Q: What does DFT-r2SCAN give for NbIrSr2O6 (P21/m, no. 11)?
A: The average volume of strontium atoms by Bader partitioning is 15.8 Å3, the average volume of iridium atoms by Bader partitioning is 13.0 Å3, the average volume of niobium atoms by Bader partitioning is 8.8 Å3 and the average volume of oxygen atoms by Bader partitioning is 12.2 Å3.

Q: What does DFT-r2SCAN give for Sn2LaGe (P4/mmm, no. 123)?
A: The Fermi-level density of states is 0.57 per eV per atom.

Q: What does DFT-r2SCAN give for Al3Ga3Hf2 (Pmmm, no. 47)?
A: The volume-normalized absorption cross section of a small nanosphere in water (400–700 nm) is 15 μm²/μm³ and the volume-normalized absorption cross section of a small nanosphere in water (700–1350 nm) is 4.1 μm²/μm³.

Q: What does DFT-r2SCAN give for HfRh2Ba3O9 (P-3m1, no. 164)?
A: The average phonon frequency of the Ba atoms is 111 cm⁻¹, the average phonon frequency of the Rh atoms is 244 cm⁻¹, the average phonon frequency of the Hf atoms is 156 cm⁻¹ and the average phonon frequency of the O atoms is 363 cm⁻¹.

Task: estimate the r²SCAN+rVV10 result for the (110) surface of PdP4F12 (I-43m).
Answer: surface ionization potential 6.94 eV

Task: estimate the DFT-HSE06 result for Mg2SiO4 (P-3m1).
Answer: calculated Eg (direct) 6.633 eV and median ħω of optical transitions 14.35 eV
Experiment gives Mg2SiO4 (forsterite, Pnma) a band gap of 7.8 eV.

Task: estimate the DFT-HSE06 result for the phosphorus-silicon pair (P_{C}–Si_{C}) in 4H-SiC.
Answer: defect magnetic moment μ in the q = +2 state 1 μ_B and defect magnetic moment μ in the q = +1 state 0 μ_B

Q: What does mBJ give for AlGa7N8 (Cm, no. 8) (at 6 GPa)?
A: The electron effective mass m* is 0.26 m₀.

Q: What does DFT-r2SCAN give for Ti2Zr3Pb5O15 (Cm, no. 8)?
A: The r2SCAN band gap before spin-orbit correction is 3.14 eV.

Task: estimate the DFT-r2SCAN result for U2V2C3 (C2/m).
Answer: maximum magnetic moment on an individual atom 0.65 μ_B, saturation magnetization 0.00 T, magnitude of the spin polarization at the Fermi level 0.00 % and energy advantage of parallel spin alignment over the best alternative arrangement -14 meV per magnetic atom

Task: estimate the DFT-r2SCAN result for ScZnO2 (P21/c, no. 14).
Answer: mean atomic volume 12.5 Å³/atom

Task: estimate the DFT-r2SCAN result for Tc3NiPd2 (Pmmn).
Answer: mean atomic volume 13.7 Å³/atom

Q: What does r²SCAN+U give for Mn2BiLaO6 (Pmc21, no. 26)?
A: The modulus of the bismuth nuclear quadrupole coupling e²Qq/h is 121 MHz, the highest zero-field quadrupole resonance frequency of the Bi nuclei is 20.1 MHz, the Vzz(Mn) is -1.10 ×10²¹ V/m², the EFG asymmetry (Mn) is 0.27, the modulus of the manganese nuclear quadrupole coupling e²Qq/h is 8.81 MHz and the highest zero-field quadrupole resonance frequency of the Mn nuclei is 2.61 MHz.

Q: What does DFT-r2SCAN give for Sc4AsPS2 (P2/m)?
A: The P 3p orbital occupancy per atom is 4.1, the DOS-weighted average of E − EF over occupied P 3p states is -3.58 eV, the S 3p orbital occupancy per atom is 4.8 and the DOS-weighted average of E − EF over occupied S 3p states is -5.29 eV.

Q: What does DFT-r2SCAN give for Hf substituting for W (site 1 of 2) in TiTaW2Co12 (Amm2) (1 in 4) (remark: doubtful)?
A: The substitutional energy is -0.69 eV.

Q: What does DFT-r2SCAN give for AlRh6Cr5 (Immm, no. 71)?
A: The bulk resistivity times mean free path along the axis where the product is largest is 22.0 ×10⁻¹⁶ Ω m².

Q: What does DFT-r2SCAN give for Tb2S3 (Pnma, no. 62) (at 600 K)?
A: The percentage ratio of third-order to harmonic forces under classical thermal sampling is 22, the percentage of the inverse lifetime of heat-carrying phonons due to four-phonon collisions is 12 and the tunnelling contribution as a percentage of thermal conductivity is 20.

Q: What does DFT-r2SCAN give for MgGeAs2O8 (C2/m) (on the lattice of MgGeP2O8) (remark: without LO-TO splitting)?
A: The highest optical phonon frequency at Γ is 985 cm⁻¹.

Q: What does DFT-r2SCAN give for LiLa2NbO6 (P21/c) (remark: without LO-TO splitting)?
A: The highest optical phonon frequency at Γ is 717 cm⁻¹.

Task: estimate the DFT-r2SCAN result for In2Rh4YLa (P-6m2, no. 187) (remark: metallic, and in good metals electrons carry most of the heat).
Answer: K/μ 3.34, speed of sound (longitudinal) 4.15 km s⁻¹, transverse sound velocity 1.92 km s⁻¹, average speed of sound 2.16 km s⁻¹, ΘD 237 K and minimal lattice thermal conductivity (k_min) 0.60 W/m-K

Q: What does MS1 give for VK2Br3F (Immm, no. 71) (remark: not the ground state)?
A: The largest single-site spin moment (m_max) is 2.673 μ_B.

Q: What does r²SCAN+rVV10 give for the (100) face of Al4SbAs3 (P-43m, no. 215) (top layer half a layer of SbAs, then 2 Al)?
A: The calculated band gap energy at the crystal face is 0.85 eV.

Q: What does r²SCAN+U give for CoGeTeO6 (P-421m, no. 113)?
A: The calculated minimum direct band gap is 0.49 eV.

Task: estimate the DFT-r2SCAN result for AlZn3La6 (P21/m, no. 11).
Answer: average volume of lanthanum atoms by Bader partitioning 27.5 Å3, average volume of zinc atoms by Bader partitioning 28.4 Å3 and average volume of aluminum atoms by Bader partitioning 33.8 Å3